Calculated properties

According to r2SCAN+rVV10, RbHgTlTe (F4̄3m, #216) has an electrons per atom (filled shells, Rb 4p) of 6.0, a band centre from the valence band top (filled shells, Rb 4p) of -11.19 eV, an electrons per atom (filled shells, Hg 5d) of 10, a band centre from the valence band top (filled shells, Hg 5d) of -6.48 eV, an electrons per atom (filled shells, Tl 6s) of 1.9 and a band centre from the valence band top (filled shells, Tl 6s) of -5.14 eV.
At the r2SCAN level, V4MoAl (P4/mmm) shows an electrons per atom (filled shells, V 3d) of 3.9, a band centre from the Fermi level (filled shells, V 3d) of -1.68 eV, an electrons per atom (filled shells, Mo 4d) of 5.4, a band centre from the Fermi level (filled shells, Mo 4d) of -2.26 eV, an electrons per atom (filled shells, Al 3p) of 2.5 and a band centre from the Fermi level (filled shells, Al 3p) of -3.00 eV.